Within r2SCAN+rVV10, Mn(O2)F4 in P-1 (remark: has imaginary modes) is found to have a most negative phonon frequency of -333 cm-1.

Within DFT (r2SCAN), Ti3Ni4 in R-3, No. 148 (remark: has imaginary modes) is found to have a most negative phonon frequency of -31 cm-1 and a frequency of the highest phonon mode of 294 cm-1.

V(C4O4)F·2H2O in P21/c was studied in r2SCAN+U+rVV10 (remark: has imaginary modes), where its most negative phonon frequency equals -25 cm-1, its frequency of the highest phonon mode equals 3371 cm-1 and its highest zone-center longitudinal optical phonon frequency equals 3371 cm-1.

Li2NbO3 in Immm, No. 71 was studied in DFT (r2SCAN) (remark: has imaginary modes), where its most negative phonon frequency equals -292 cm-1.

Ba2YO3F in P4/nmm was studied in DFT (r2SCAN) (remark: has imaginary modes), where its most negative phonon frequency equals -91 cm-1, its frequency of the highest phonon mode equals 683 cm-1 and its highest zone-center longitudinal optical phonon frequency equals 617 cm-1.

Within r2SCAN+U, Ba3BiFe2O8 in P-3m1, No. 164 (remark: has imaginary modes) is found to have a most negative phonon frequency of -101 cm-1, a frequency of the highest phonon mode of 821 cm-1 and a highest zone-center longitudinal optical phonon frequency of 815 cm-1.

Within DFT (r2SCAN), BiCu(PO4)2 in P21/m, No. 11 (remark: has imaginary modes) is found to have a most negative phonon frequency of -141 cm-1.

Within r2SCAN+U, MnScWO6 in P42nm (remark: has imaginary modes) is found to have a most negative phonon frequency of -129 cm-1 and a frequency of the highest phonon mode of 855 cm-1.

Cu2O2F in C2/c, No. 15 was studied in DFT (r2SCAN) (remark: has imaginary modes), where its most negative phonon frequency equals -344 cm-1.

NbVF6 in Fm-3m was studied in r2SCAN+U (remark: has imaginary modes), where its most negative phonon frequency equals -40 cm-1, its frequency of the highest phonon mode equals 659 cm-1 and its highest zone-center longitudinal optical phonon frequency equals 659 cm-1.

Within DFT (r2SCAN), SrSnO3 in Imma (remark: has imaginary modes) is found to have a most negative phonon frequency of -68 cm-1 and a frequency of the highest phonon mode of 764 cm-1.

Within r2SCAN+rVV10, BaBi2O4 in R-3m (remark: has imaginary modes) is found to have a most negative phonon frequency of -118 cm-1, a frequency of the highest phonon mode of 691 cm-1 and a highest zone-center longitudinal optical phonon frequency of 691 cm-1.